Computed values

Within PBEsol+DMFT at 600 K with a fixed double counting, paramagnetic, intermetallic Ti3V [Fm-3m] is found to have a charge gap of the paramagnetic DMFT solution of 0.0 eV, a correlation-induced mass enhancement calculated with DMFT of 1.45, an electronic specific heat coefficient γ per formula unit from dynamical mean-field theory of 35.7 mJ/(mol K²), a largest DMFT instantaneous on-site magnetic moment (z component) of 2.20 μ_B and a largest long-lived local moment along one axis in paramagnetic DMFT of 1.01 μ_B. LaFeSi2 (lanthanum iron silicide) [Cmcm] (double counting: fixed, bands: r2scan, kelvin: 600) was studied in r²SCAN+DMFT at 600 K with a fixed double counting, paramagnetic, where its charge gap of the paramagnetic DMFT solution equals 0.0 eV, its correlation-induced mass enhancement calculated with DMFT equals 1.50, its electronic specific heat coefficient γ per formula unit from dynamical mean-field theory equals 10.7 mJ/(mol K²), its largest long-lived local moment along one axis in paramagnetic DMFT equals 0.52 μ_B and its largest DMFT instantaneous on-site magnetic moment (z component) equals 1.79 μ_B. Within PBEsol+DMFT at 600 K with a fixed double counting, paramagnetic, double perovskite Bi2MnNiO6 [P2_1/c] (double counting: fixed, bands: pbesol, kelvin: 600) is found to have a charge gap of the paramagnetic DMFT solution of 1.5 eV, a largest long-lived local moment along one axis in paramagnetic DMFT of 2.87 μ_B and a largest DMFT instantaneous on-site magnetic moment (z component) of 3.113 μ_B. LaCrCoSi2 (lanthanum chromium cobalt silicide) [P4/nmm] (double counting: fixed, bands: r2scan, kelvin: 600) was studied in r²SCAN+DMFT at 600 K with a fixed double counting, paramagnetic, where its charge gap of the paramagnetic DMFT solution equals 0.0 eV. NbMn2C2 (niobium manganese carbide) [R-3m] (double counting: fixed, bands: pbesol, kelvin: 600) was studied in PBEsol+DMFT at 600 K with a fixed double counting, paramagnetic, where its charge gap of the paramagnetic DMFT solution equals 0.0 eV, its largest long-lived local moment along one axis in paramagnetic DMFT equals 1.86 μ_B and its largest DMFT instantaneous on-site magnetic moment (z component) equals 2.60 μ_B. Within PBEsol+DMFT at 600 K with a fixed double counting, paramagnetic, TbTi4N6 (terbium titanium nitride) [Cmcm] (remark: 4f levels left out; 4f moments left out) is found to have a charge gap of the paramagnetic DMFT solution of 0.0 eV, a correlation-induced mass enhancement calculated with DMFT of 1.12, an electronic specific heat coefficient γ per formula unit from dynamical mean-field theory of 4.7 mJ/(mol K²), a largest DMFT instantaneous on-site magnetic moment (z component) of 1.37 μ_B and a largest long-lived local moment along one axis in paramagnetic DMFT of 0.08 μ_B. Within r²SCAN+DMFT at 600 K with a fixed double counting, paramagnetic, Ti3IrO [Cmcm] is found to have a charge gap of the paramagnetic DMFT solution of 0.0 eV, a correlation-induced mass enhancement calculated with DMFT of 1.16, an electronic specific heat coefficient γ per formula unit from dynamical mean-field theory of 8.4 mJ/(mol K²), an instantaneous on-site magnetic moment m_inst (DMFT) of 1.56 μ_B and a DMFT persistent local moment of 0.10 μ_B. Within r²SCAN+DMFT at 600 K with a fixed double counting, paramagnetic, Y2Cr2C3 (yttrium chromium carbide) [C2/m] (double counting: fixed, bands: r2scan, kelvin: 600) is found to have a charge gap of the paramagnetic DMFT solution of 0.0 eV, a correlation-induced mass enhancement calculated with DMFT of 1.27, an electronic specific heat coefficient γ per formula unit from dynamical mean-field theory of 7.6 mJ/(mol K²), a largest long-lived local moment along one axis in paramagnetic DMFT of 0.29 μ_B and a largest DMFT instantaneous on-site magnetic moment (z component) of 1.91 μ_B. Within r²SCAN+DMFT at 600 K with a fixed double counting, paramagnetic, Ti4CrGe3 (titanium chromium germanide) [P-31m] (double counting: fixed, bands: r2scan, kelvin: 600) is found to have a charge gap of the paramagnetic DMFT solution of 0.0 eV, a correlation-induced mass enhancement calculated with DMFT of 1.24, an electronic specific heat coefficient γ per formula unit from dynamical mean-field theory of 13.7 mJ/(mol K²), a DMFT persistent local moment of 0.23 μ_B and an instantaneous on-site magnetic moment m_inst (DMFT) of 1.877 μ_B. C3FeHf4P2 [P2_1/m] (double counting: fixed, bands: r2scan, kelvin: 600) was studied in r²SCAN+DMFT at 600 K with a fixed double counting, paramagnetic, where its charge gap of the paramagnetic DMFT solution equals 0.0 eV, its correlation-induced mass enhancement calculated with DMFT equals 1.29, its electronic specific heat coefficient γ per formula unit from dynamical mean-field theory equals 13.6 mJ/(mol K²), its largest long-lived local moment along one axis in paramagnetic DMFT equals 0.38 μ_B and its largest DMFT instantaneous on-site magnetic moment (z component) equals 1.67 μ_B. Within PBEsol+DMFT at 600 K with a fixed double counting, paramagnetic, Ba2RhGe (barium rhodium germanide) [R3m] is found to have a charge gap of the paramagnetic DMFT solution of 0.0 eV, a correlation-induced mass enhancement calculated with DMFT of 1.10, an electronic specific heat coefficient γ per formula unit from dynamical mean-field theory of 13.9 mJ/(mol K²), an instantaneous on-site magnetic moment m_inst (DMFT) of 1.075 μ_B and a DMFT persistent local moment of 0.10 μ_B. intermetallic Ta4Co8CuAl3 [Pm-3m] (j: 0.44, double counting: fixed, bands: pbesol, kelvin: 600) was studied in PBEsol+DMFT at 600 K with J = 0.44 eV and a fixed double counting, paramagnetic, where its charge gap of the paramagnetic DMFT solution equals 0.0 eV, its correlation-induced mass enhancement calculated with DMFT equals 1.47, its electronic specific heat coefficient γ per formula unit from dynamical mean-field theory equals 73.8 mJ/(mol K²), its largest long-lived local moment along one axis in paramagnetic DMFT equals 0.30 μ_B and its largest DMFT instantaneous on-site magnetic moment (z component) equals 1.37 μ_B. Within PBEsol+DMFT at 600 K, paramagnetic, Cu11V4O16 [P-4m2] (double counting: following, bands: pbesol, kelvin: 600) is found to have a charge gap of the paramagnetic DMFT solution of 0.0 eV, a correlation-induced mass enhancement calculated with DMFT of 1.00, an electronic specific heat coefficient γ per formula unit from dynamical mean-field theory of 54.1 mJ/(mol K²), a largest long-lived local moment along one axis in paramagnetic DMFT of 0.05 μ_B and a largest DMFT instantaneous on-site magnetic moment (z component) of 1.60 μ_B. Co2PtSn [I-4m2] (double counting: fixed, kelvin: 600) was studied in r²SCAN+DMFT at 600 K with a fixed double counting, paramagnetic, where its charge gap of the paramagnetic DMFT solution equals 0.0 eV. intermetallic TaMoCo4Zn2 [P4/mmm] (double counting: fixed, bands: pbesol, kelvin: 600) was studied in PBEsol+DMFT at 600 K with a fixed double counting, paramagnetic, where its charge gap of the paramagnetic DMFT solution equals 0.0 eV, its correlation-induced mass enhancement calculated with DMFT equals 1.77, its electronic specific heat coefficient γ per formula unit from dynamical mean-field theory equals 44.4 mJ/(mol K²), its largest long-lived local moment along one axis in paramagnetic DMFT equals 0.46 μ_B and its largest DMFT instantaneous on-site magnetic moment (z component) equals 1.75 μ_B.